DFT results

Within r2SCAN, YGaAl [Pnma, #62] is found to have a DOS(EF) of 0.56 per eV per atom.
Within r2SCAN, the (1 0 0) face of EuGa [C2/m, #12] (Eu termination above Eu and 2 Ga) is found to have a shift of the outer Eu atoms toward the vacuum, relative to the slab midplane of -0.16 angstrom.
Ba2CuAmO6 [I4/mmm] was studied in r2SCAN shifted to the HSE06 gap, where its long-wavelength limit of the optical refractive index n∞ equals 2.60, its high-frequency dielectric constant equals 6.76, its refractive index at 589 nm equals 2.74, its double refraction at long wavelengths equals 0.365, its birefringence at 589 nm equals 0.891 and its direct-transition absorption onset at α = 1 × 10⁴ cm⁻¹ equals 1.97 eV.
Within r2SCAN, RbAgIrF6 [C2, #5] is found to have a total magnetic moment per atom of 0.11 μ_B/atom.
Ba3Ag4Zn4 [Immm, #71] was studied in r2SCAN, where its minimum Ag–Zn interatomic distance equals 2.65 angstrom, its Zn–Zn nearest-neighbor distance equals 2.65 angstrom, its minimum Ba–Ag interatomic distance equals 3.51 angstrom and its minimum Ba–Zn interatomic distance equals 3.56 angstrom.
Within r2SCAN+rVV10, HfGeTe4 [Cmc2_1, #36] is found to have an RMS atomic displacement (Hf, a axis, 298 K) of 0.083 angstrom, an rms displacement of Hf along the b axis at 298 K of 0.099 angstrom, a u_rms of Hf along c at 298 K of 0.088 angstrom, an RMS atomic displacement (Ge, a axis, 298 K) of 0.097 angstrom, an rms displacement of Ge along the b axis at 298 K of 0.112 angstrom and a u_rms of Ge along c at 298 K of 0.096 angstrom.
Within r2SCAN, Nd4O4Se3 [Amm2] is found to have a calculated density of 6.60 g cm⁻³ and a formation energy with respect to competing phases of -19 meV atom⁻¹. Experimentally, Nd4O4Se3 (Amm2) has a density of 6.76 g/cm³ (directly measured density).
Within r2SCAN, Mg2IrGe2 [C2/m] is found to have a C11 of 169 GPa, a C12 of 60.0 GPa, a C13 of 74.8 GPa, a C22 of 133 GPa, a C23 of 70.5 GPa and a C33 of 129 GPa.
Within r2SCAN + SOC, Ti2CrAg [P4/mmm] is found to have a spin magnetization of 0.17 T.
Co2TiIn [P4/mmm, #123] was studied in r2SCAN, where its real part of the dielectric constant at a wavelength of 633 nm equals 16 and its imaginary permittivity ε″ at 633 nm equals 26.
Within r2SCAN, the (1 0 0) face of L12 Fe3Ga (FeGa termination above 2 Fe and, on the other side, 2 Fe termination above FeGa) is found to have a surface energy γ̄ (mean of top and bottom surfaces) of 2.22 J/m2 and an isotropic part of the mean tensile surface stress of 2.4 N/m.
Within r2SCAN with HSE06 band edges, Ba on Fr's site in Fr3Lu(PO4)2 [P-3m1] (site 2d at 1/3 2/3 0.23, in the growth that favours it most) (remark: further charges may be stable) is found to have a formation energy at the VBM for charge state +1 of -3.12 eV and a formation energy at the VBM for charge state -1 of 8.72 eV.